| compound | symmetry | method | result |
|---|---|---|---|
| Ga3AlP4 | P-43m, No. 215 | r²SCAN | temperature coefficient of the conduction band edge at room temperature (fixed lattice) -0.17 meV/K; ZPR_c at fixed lattice constants -38 meV; phonon-induced CBM shift at room temperature in a fixed cell -71 meV |
| Li7VN4 | P42/nmc | r²SCAN | temperature coefficient of the conduction band edge at room temperature (fixed lattice) -0.14 meV/K; ZPR_c at fixed lattice constants -199 meV; phonon-induced CBM shift at room temperature in a fixed cell -217 meV |
| sulvanite-type copper tantalum telluride | - | r²SCAN | temperature coefficient of the conduction band edge at room temperature (fixed lattice) -0.16 meV/K; ZPR_c at fixed lattice constants -13 meV; phonon-induced CBM shift at room temperature in a fixed cell -52 meV |
| CuPt-ordered InGaP2 | - | r²SCAN | VBM shift per unit temperature at room temperature excluding lattice expansion 0.13 meV/K; zero-point renormalization of the valence band maximum at fixed lattice parameters 26 meV; phonon-induced shift of the valence band top at room temperature in a fixed cell 54 meV |
| lutetium pyrosilicate (Lu2Si2O7) | C2/m, No. 12 | r²SCAN | VBM shift per unit temperature at room temperature excluding lattice expansion 0.67 meV/K; zero-point renormalization of the valence band maximum at fixed lattice parameters 421 meV; phonon-induced shift of the valence band top at room temperature in a fixed cell 532 meV |
| CaZn2As2 | P-3m1, No. 164 | r²SCAN | VBM shift per unit temperature at room temperature excluding lattice expansion 0.00 meV/K; zero-point renormalization of the valence band maximum at fixed lattice parameters 10 meV; phonon-induced shift of the valence band top at room temperature in a fixed cell 10 meV |
| Al2GeSe | I-42d, No. 122 | r²SCAN | VBM shift per unit temperature at room temperature excluding lattice expansion 0.30 meV/K; zero-point renormalization of the valence band maximum at fixed lattice parameters 53 meV; phonon-induced shift of the valence band top at room temperature in a fixed cell 113 meV |
| Hf3GeO8 | I-42m, No. 121 | r²SCAN | VBM shift per unit temperature at room temperature excluding lattice expansion 0.43 meV/K; zero-point renormalization of the valence band maximum at fixed lattice parameters 262 meV; phonon-induced shift of the valence band top at room temperature in a fixed cell 336 meV |
| InGe2TaO8 | I-4m2, No. 119 | r²SCAN | VBM shift per unit temperature at room temperature excluding lattice expansion 0.46 meV/K; zero-point renormalization of the valence band maximum at fixed lattice parameters 315 meV; phonon-induced shift of the valence band top at room temperature in a fixed cell 392 meV |
| cubic ceria | - | r²SCAN | VBM shift per unit temperature at room temperature excluding lattice expansion 0.19 meV/K; zero-point renormalization of the valence band maximum at fixed lattice parameters 143 meV; phonon-induced shift of the valence band top at room temperature in a fixed cell 170 meV |
| W3MoS8 | P-6m2, No. 187 | r²SCAN | VBM shift per unit temperature at room temperature excluding lattice expansion -0.01 meV/K; zero-point renormalization of the valence band maximum at fixed lattice parameters 1 meV; phonon-induced shift of the valence band top at room temperature in a fixed cell -1 meV |